Simulation summary

Formula  Space group  System  experimental value  Method  Result
CuAu-I-type IrMn  -  -  -  DFT-r2SCAN  electric field gradient V_zz at Mn -0.96 ×10²¹ V/m²; Mn quadrupolar asymmetry parameter η_Q 0.00; abs(C_Q) for Mn 7.69 MHz; highest Mn NQR frequency 2.31 MHz
ordered MoSe1.5Te0.5  P2/m  2D form, 2 layers  -  rev-vdW-DF2  cleavage energy E_cl 0.37 J/m^2
Mn4As6S3  R3m  -  -  DFT-HSE06  computed energy band gap 0.00 eV
TmZn  Pm-3m  -  -  DFT-r2SCAN  nearest-neighbour Tm–Zn distance 3.02 Å
GaCuCoMn  F-43m  -  -  DFT-r2SCAN  nearest-neighbour Co–Ga distance 2.54 Å; nearest-neighbour Mn–Co distance 2.54 Å; nearest-neighbour Mn–Cu distance 2.54 Å
MoZrAlS5  Imm2  -  -  r2SCAN+rVV10  net magnetization 0.00 μB per atom
Ba5CAs2  P-3  -  -  DFT-r2SCAN  mean atomic volume 47.8 Å^3/atom
tin disulfide  Fd-3m  -  SnS2 (P-3m1): formation enthalpy = -167 kJ/mol (298 K)  DFT-PBEsol  formation energy per atom -0.44 eV per atom
Cd3ZnTe4  P-43m  electrons  -  PBEsol on HSE06 bands with spin–orbit coupling  high-energy cut-off of the phonon spectrum 23 meV
AgCu4Zr  F-43m  -  -  linear response in r2SCAN  electron-phonon coupling constant λ 0.50
TcCa2NaH6  Fm-3m  -  -  DFT-r2SCAN  m_e* 1.00 m_e
VTi3Mg4N8  R-3m  -  -  DFT-PBEsol  K_0 215 GPa
InNi4Ca2As3  P-4m2  -  -  DFT-r2SCAN  σ_abs/V for a small spherical nanoparticle in water at λ = 400–700 nm 26 μm²/μm³; σ_abs/V for a small spherical nanoparticle in water at λ = 700–1350 nm 7.8 μm²/μm³
langasite TaFe3Ba3Si2O14  -  at 600 K  -  r2SCAN+U  median mean free path of heat carriers 11 nm; thermal-conductivity-weighted median phonon group velocity 2.4 km s⁻¹; median relaxation time τ of the heat carriers 3.5 ps
mercury tungstate  P2/c  -  -  DFT-r2SCAN  modulus of elasticity in shear 18 GPa; Young's modulus of elasticity 50 GPa
gold(I) iodide  P42/ncm  -  a = 4.35 Å (AuI type, tetragonal)  DFT-HSE06  cell parameter a 4.832 Å; unit cell dimension c 14.123 Å